## InMnVF6 in P-31c
HSE06 results
remark: doubtful: it includes the strain energy of another functional's geometry
energy relative to the P312 order: -46.89 meV/atom